Computed values

Al₂La₄O (I4/mmm, #139), +1.2% shear strain between [110] and [001]; HISS; density of states within about 0.2 eV of the Fermi level 0.458 states/eV per atom; energy relative to the unstrained cell 0.270 meV/atom; shear stress 0.241 GPa
LaPd4Sn6, (001) film, about 10 Å thick (on the ordered crystal's own axes), with Pb for the outermost Sn; r2SCAN; density of states within about 0.2 eV of the Fermi level 0.430 states/eV per atom